DFT (r2SCAN) predicts that Tl₄Pa₃SbO₁₂ (space group Im-3m) has an electrons per atom (filled shells, O 2p) of 4.7 and a band centre from the valence band top (filled shells, O 2p) of -2.60 eV.

DFT (r2SCAN) predicts that NaAcRuH₆ (space group P3m1) has an electrons per atom (filled shells, H 1s) of 1.1 and a band centre from the valence band top (filled shells, H 1s) of -3.46 eV.

DFT (r2SCAN) gives Sr₂PdCu₄Sb₃ (space group P-4m2) an electrons per atom (filled shells, Sb 5p) of 4.3 and a band centre from the Fermi level (filled shells, Sb 5p) of -3.13 eV.

r2SCAN+rVV10 predicts that ordered TlBr₀.₅Cl₀.₅ (space group P4/mmm) has an electrons per atom (filled shells, Tl 6s) of 1.9, a band centre from the valence band top (filled shells, Tl 6s) of -3.90 eV, an electrons per atom (filled shells, Tl 6p) of 0.8, an electrons per atom (filled shells, Br 4p) of 5.3, a band centre from the valence band top (filled shells, Br 4p) of -2.26 eV and an electrons per atom (filled shells, Cl 3p) of 5.5.

r2SCAN+U predicts that RbPb2NpI8 (space group P2/m) has an electrons per atom (filled shells, Np 5f) of 4.2, a band centre from the valence band top (filled shells, Np 5f) of -0.54 eV, an electrons per atom (filled shells, I 5p) of 5.3 and a band centre from the valence band top (filled shells, I 5p) of -1.47 eV.

DFT (r2SCAN) gives Na₃PbIn₃O₈ (space group R-3m) an electrons per atom (filled shells, In 5p) of 0.7, a band centre from the valence band top (filled shells, In 5p) of -2.49 eV, an electrons per atom (filled shells, O 2p) of 5.0 and a band centre from the valence band top (filled shells, O 2p) of -1.54 eV.

r2SCAN+U gives Cu₅SnO₄(BO₃)₂ (space group P2₁/c) an electrons per atom (filled shells, Cu 3d) of 9.2, a band centre from the valence band top (filled shells, Cu 3d) of -3.46 eV, an electrons per atom (filled shells, Sn 5s) of 0.6, a band centre from the valence band top (filled shells, Sn 5s) of -7.08 eV, an electrons per atom (filled shells, Sn 5p) of 0.9 and a band centre from the valence band top (filled shells, Sn 5p) of -4.95 eV.

DFT (r2SCAN) predicts that ordered GaAs₀.₇₅P₀.₂₅ (space group P-43m) has an electrons per atom (filled shells, Ga 4s) of 1.0, a band centre from the valence band top (filled shells, Ga 4s) of -7.06 eV, an electrons per atom (filled shells, Ga 4p) of 1.8, an electrons per atom (filled shells, As 4s) of 1.4, a band centre from the valence band top (filled shells, As 4s) of -10.99 eV and an electrons per atom (filled shells, As 4p) of 3.6.

DFT (r2SCAN) gives Ba₅SrZn₆ (space group Cmmm) an electrons per atom (filled shells, Ba 5p) of 6.0, a band centre from the Fermi level (filled shells, Ba 5p) of -14.06 eV, an electrons per atom (filled shells, Zn 3d) of 10 and a band centre from the Fermi level (filled shells, Zn 3d) of -7.21 eV.

DFT (r2SCAN) predicts that La₁₂Fe₆Bi (space group Im-3) has an electrons per atom (filled shells, Bi 6s) of 1.7, a band centre from the Fermi level (filled shells, Bi 6s) of -10.91 eV, an electrons per atom (filled shells, Bi 6p) of 3.7 and a band centre from the Fermi level (filled shells, Bi 6p) of -2.52 eV.

DFT (r2SCAN) gives PmHTe (space group P-6m2) an electrons per atom (filled shells, Pm 5d) of 2.1, an electrons per atom (filled shells, H 1s) of 1.2, a band centre from the valence band top (filled shells, H 1s) of -3.01 eV, an electrons per atom (filled shells, Te 5s) of 1.6, a band centre from the valence band top (filled shells, Te 5s) of -10.51 eV and an electrons per atom (filled shells, Te 5p) of 4.4.

r2SCAN+U+rVV10 gives MnSn2(BO3)2 (space group C2/m) an electrons per atom (filled shells, Mn 3d) of 5.2, a band centre from the valence band top (filled shells, Mn 3d) of -2.10 eV, an electrons per atom (filled shells, Sn 5s) of 1.6, a band centre from the valence band top (filled shells, Sn 5s) of -4.49 eV, an electrons per atom (filled shells, Sn 5p) of 1.2 and a band centre from the valence band top (filled shells, Sn 5p) of -3.45 eV.

DFT (r2SCAN) predicts that ZnGa₃Al₄ (space group Pmna) has an electrons per atom (filled shells, Zn 3d) of 9.9, a band centre from the Fermi level (filled shells, Zn 3d) of -7.96 eV, an electrons per atom (filled shells, Ga 4s) of 1.2, a band centre from the Fermi level (filled shells, Ga 4s) of -5.81 eV, an electrons per atom (filled shells, Ga 4p) of 2.2 and a band centre from the Fermi level (filled shells, Ga 4p) of -4.53 eV.

r2SCAN+rVV10 gives Tb₆Br₇ (space group C2/m) an electrons per atom (filled shells, Tb 5d) of 2.0, a band centre from the Fermi level (filled shells, Tb 5d) of -2.17 eV, an electrons per atom (filled shells, Br 4p) of 5.3 and a band centre from the Fermi level (filled shells, Br 4p) of -5.13 eV.

r2SCAN+rVV10 predicts that C₁₇H₁₁NdO₁₁ (space group P-1) has an electrons per atom (filled shells, Nd 5d) of 1.1, a band centre from the valence band top (filled shells, Nd 5d) of -4.15 eV, an electrons per atom (filled shells, H 1s) of 0.6, a band centre from the valence band top (filled shells, H 1s) of -6.03 eV, an electrons per atom (filled shells, C 2p) of 2.5 and a band centre from the valence band top (filled shells, C 2p) of -5.13 eV.

r2SCAN+rVV10 predicts that C8H9N3S (space group P21) has an electrons per atom (filled shells, C 2p) of 2.7, a band centre from the valence band top (filled shells, C 2p) of -4.99 eV, an electrons per atom (filled shells, H 1s) of 0.6, a band centre from the valence band top (filled shells, H 1s) of -5.99 eV, an electrons per atom (filled shells, N 2p) of 3.7 and a band centre from the valence band top (filled shells, N 2p) of -5.11 eV.